Simulation summary

* KCuHfSe2S [Cmcm, No. 63], T = 300 K: DFT-r2SCAN median free path ℓ of the phonons that carry heat 15 nm, κ-weighted median phonon speed 2.2 km/s, median τ of heat-carrying phonons 7.3 ps
* zinc titanium nitride [I-42d, No. 122], T = 600 K: DFT-r2SCAN median free path ℓ of the phonons that carry heat 69 nm, κ-weighted median phonon speed 3.6 km/s, median τ of heat-carrying phonons 18 ps
* YMoB4 [Pbam, No. 55], T = 300 K: DFT-r2SCAN median free path ℓ of the phonons that carry heat 210 nm, κ-weighted median phonon speed 5.0 km/s, median τ of heat-carrying phonons 46 ps
* BaRhF5 [P212121, No. 19], T = 300 K: DFT-r2SCAN median free path ℓ of the phonons that carry heat 11 nm, κ-weighted median phonon speed 1.9 km/s, median τ of heat-carrying phonons 4.5 ps
* Sn2Se3S [Pm], at 600 K: r2SCAN+rVV10 median free path ℓ of the phonons that carry heat 18 nm, κ-weighted median phonon speed 2.4 km/s, median τ of heat-carrying phonons 6.3 ps
* CsSc5S8 [C2/m, No. 12], T = 300 K: DFT-r2SCAN median free path ℓ of the phonons that carry heat 10 nm, κ-weighted median phonon speed 2.3 km/s, median τ of heat-carrying phonons 4.4 ps
* chalcopyrite zinc tin nitride [I-42d, No. 122], T = 300 K: DFT-r2SCAN median free path ℓ of the phonons that carry heat 180 nm, κ-weighted median phonon speed 3.5 km/s, median τ of heat-carrying phonons 53 ps
* CuCo2(AsO4)2 [P-1], at 600 K: r2SCAN+U median free path ℓ of the phonons that carry heat 19 nm, κ-weighted median phonon speed 2.7 km/s, median τ of heat-carrying phonons 5.4 ps
* Cd4SeS3 [R3m], at 300 K: r2SCAN+rVV10 median free path ℓ of the phonons that carry heat 86 nm, κ-weighted median phonon speed 1.8 km/s, median τ of heat-carrying phonons 40 ps
* ZnCoCr4O8 [F-43m, No. 216], T = 300 K: r2SCAN+U median free path ℓ of the phonons that carry heat 240 nm, κ-weighted median phonon speed 3.8 km/s, median τ of heat-carrying phonons 50 ps
* MgSnTeO6 [P321, No. 150], T = 600 K: DFT-r2SCAN median free path ℓ of the phonons that carry heat 28 nm, κ-weighted median phonon speed 3.3 km/s, median τ of heat-carrying phonons 7.9 ps
* Ag3VSeS3 [R3m, No. 160], T = 300 K: r2SCAN+rVV10 median free path ℓ of the phonons that carry heat 41 nm, κ-weighted median phonon speed 1.7 km/s, median τ of heat-carrying phonons 22 ps
* SrSe2O5 [P-1], at 600 K: DFT-r2SCAN median free path ℓ of the phonons that carry heat 8.5 nm, κ-weighted median phonon speed 2.1 km/s, median τ of heat-carrying phonons 3.7 ps
* CoGa(BO3)2 [R-3], at 300 K: r2SCAN+U median free path ℓ of the phonons that carry heat 84 nm, κ-weighted median phonon speed 5.0 km/s, median τ of heat-carrying phonons 15 ps
* Zn2GeSiAs4 [I-4], at 600 K: DFT-r2SCAN median free path ℓ of the phonons that carry heat 110 nm, κ-weighted median phonon speed 2.6 km/s, median τ of heat-carrying phonons 32 ps
* Ca2(O2)F2 [C2/m, No. 12], T = 300 K: DFT-r2SCAN median free path ℓ of the phonons that carry heat 13 nm, κ-weighted median phonon speed 3.6 km/s, median τ of heat-carrying phonons 3.3 ps